Computed values

CuAu-type copper indium disulfide | r2SCAN meta-GGA | volumetric mass density: 4.74 g cm⁻³ | energy relative to competing phases: -42 meV/atom | energy of cohesion: 3.69 eV/atom; vs measured: CuInS2 (chalcopyrite, I-42d): density 4.75 g/cm³
La2Ni2I (space group P63/mmc) | r2SCAN+rVV10 | volumetric mass density: 6.76 g cm⁻³ | energy relative to competing phases: 6 meV/atom | energy of cohesion: 4.71 eV/atom | DOS at the Fermi level: 0.80 per eV per atom
YCoAl4 (space group Pmma) | r2SCAN meta-GGA | volumetric mass density: 4.20 g cm⁻³ | energy relative to competing phases: 5 meV/atom | energy of cohesion: 4.38 eV/atom | DOS at the Fermi level: 0.29 per eV per atom
ZnP2S3 (space group P-1) | r2SCAN+rVV10 | volumetric mass density: 3.03 g cm⁻³ | energy relative to competing phases: 29 meV/atom | energy of cohesion: 3.42 eV/atom
KRhS2 (space group R-3m) | r2SCAN meta-GGA | volumetric mass density: 4.27 g cm⁻³ | energy relative to competing phases: -63 meV/atom
TiP (titanium monophosphide) (space group P-6m2) | r2SCAN meta-GGA | volumetric mass density: 4.14 g cm⁻³ | energy of cohesion: 5.15 eV/atom | DOS at the Fermi level: 0.313 per eV per atom; vs measured: TiP (P63/mmc): density 4.27 g/cm³ (X-ray)
MoAlB MAB phase (space group Cmcm) | r2SCAN meta-GGA | volumetric mass density: 6.41 g cm⁻³ | energy relative to competing phases: -44 meV/atom | energy of cohesion: 5.62 eV/atom | DOS at the Fermi level: 0.22 per eV per atom; vs measured: density 6.373 g/cm³
Sr2FeRuO6 (space group I4/mmm) | r2SCAN+U | volumetric mass density: 5.86 g cm⁻³